Computed values

According to DFT-PBE, HfIrAu [P63/mmc] has a net spin moment of 0.00 μB per atom.
According to DFT-r2SCAN, CsBiKrF6 [F-43m] has a net spin moment of 0.00 μB per atom.
At the DFT-r2SCAN level, AgMnInTe3 [Cm] shows a V/N of 33.2 Å3/atom.
According to DFT-r2SCAN, Rb3Na2Lu5O10 [P-1] has a heat of formation of -2.94 eV atom⁻¹.
At the a learned potential, quasi-harmonic to first order, on a structure that the potential relaxed and DFT didn't level, Pd5TlP3 [Cmcm] shows an average linear thermal expansion coefficient at 300 K (machine-learning potential) of 13.7 ppm/°C, a Grüneisen γ (300 K, ML potential) of 2.20, an α_V K_T (300 K, ML potential) of 5.10 MPa/K, a linear thermal expansion coefficient along the a axis at 300 K from a machine-learning potential of 1.8 ppm/°C, a linear thermal expansion coefficient along the b axis at 300 K from a machine-learned potential of 17.9 ppm/°C and a coefficient of linear thermal expansion parallel to c at 300 K (machine learning force field) of 21.3 ppm/°C.
According to DFT-PBEsol, HfMoN2 [P-6m2] has a unit-cell parameter a of 2.975 Å, a unit-cell edge length c of 5.514 Å, a mass per unit volume of 11.88 g/cm³ and a mean nearest-neighbour (NN) spacing of 2.179 Å.
According to DFT-PBEsol, Sc2InN3 [I4/mmm] (-1.2% uniaxial deformation along [001]) has an average transverse strain of 0.316 %.
According to DFT-r2SCAN, Ti2NbIn [P4/mmm] has a V/N of 18.2 Å3/atom.
At the DFT-r2SCAN level, SrAu4Cd2 [I4/mmm] shows a net spin moment of 0.00 μB per atom.
At the DFT-PBE level, Ge2TeSe [R3m] shows a heat of formation of -0.15 eV atom⁻¹.
According to DFT-PBEsol, Hf2TiN3 [P-3m1] has a resistivity ρ at 300 K of 17.5 uOhm cm.
According to DFT-r2SCAN, Hf3Hg [R3m] has a compression modulus of 108 GPa.
According to rev-vdW-DF2, a sheet of InBr [Cmcm] (2 layers) has a cleavage energy E_cl of 0.33 J/m^2.
At the DFT-r2SCAN level, Ba2ZnTeO6 [Fm-3m] (remark: without LO-TO splitting) shows an ω_max(Γ) of 697 cm⁻¹.
At the DFT-PBEsol level, Na2VSiO5 [P4/nmm] shows a mass per unit volume of 3.24 g/cm³.
At the DFT-PBEsol level, CaGeO3 [R-3c] shows a wavenumber of the lowest-lying optical phonon at the Brillouin zone centre (negative if imaginary) of 51.92 cm⁻¹, a directionally averaged lattice thermal conductivity κ_L at 300 K of 2.244 W m⁻¹ K⁻¹, a κ_lat ⊥ c at 300 K of 2.250 W m⁻¹ K⁻¹, a c-axis κ_lat at 300 K of 2.231 W m⁻¹ K⁻¹ and a κ_l,avg (300 K, no isotope scattering) of 2.249 W m⁻¹ K⁻¹.